We ran HISS on Ti3TaMoAl [I4/mmm] and found that its volume of the conventional unit cell (Z = 4) is 394.9 Å³ and its volume per atom is 16.45 Å³.
When Lu2ZrSb2 [P4/nmm] is calculated with r2SCAN+rVV10, the volume of the conventional unit cell is 768.6 Å³, the number of formula units Z is 6 and the volume per atom is 25.62 Å³.
When In2AlBAs4 [Pmm2] is calculated with MACE-MPA-0 (machine-learned potential), the volume of the conventional unit cell (8 atoms) is 191.4 Å³.
We ran PET-OMat-S (machine-learned potential) on PbSnTe2 [Pmmn] and found that its volume of the conventional unit cell is 273.8 Å³ and its number of atoms in the cell is 8.
We ran LDA on Ga4AlP2Bi3 [R3m] and found that its volume of the conventional unit cell (hexagonal axes, 30 atoms) is 779.0 Å³.
When ZnCd3Hg2S6 [P1] is calculated with PBEsol, the volume of the conventional unit cell (12 atoms) is 286.6 Å³.
We ran PBEsol on NiAl4 [I4/m] and found that its volume of the conventional unit cell (Z = 2) is 143.1 Å³.
We ran PBEsol on AgAu4PdSn2 [Pmm2] and found that its volume of the conventional unit cell (Z = 1) is 144.0 Å³ and its volume per atom is 18.00 Å³.
When KSr(CO3)2 [C2/c] is calculated with r²SCAN, the volume of the conventional unit cell is 598.4 Å³, the number of formula units Z is 4 and the volume per atom is 14.96 Å³.
We ran r2SCAN+rVV10 on RbSrGeCl5 [C2/c] and found that its volume of the conventional unit cell (32 atoms) is 1032 Å³.
We ran PET-OMat-S (machine-learned potential) on Sr2H3Br [P-3m1] and found that its volume of the conventional unit cell (6 atoms) is 110.4 Å³.
When PbPtS3Se [C2/m] is calculated with PBEsol, the volume of the conventional unit cell is 581.6 Å³ and the number of formula units Z is 4.
We ran PBE on BaPd [Pm-3m] and found that its volume of the conventional unit cell is 59.18 Å³, its number of atoms in the cell is 2 and its volume per atom is 29.59 Å³.
When gamma-Si3N4 [Fd-3m] is calculated with LDA, the volume of the conventional unit cell (56 atoms) is 455.5 Å³.
When cubic perovskite cesium calcium tribromide is calculated with PET-OMat-S (machine-learned potential), the volume of the conventional unit cell (5 atoms) is 192.2 Å³.
We ran PBE on WMoCuAl5 [P4/mmm] and found that its volume of the conventional unit cell (Z = 1) is 118.1 Å³.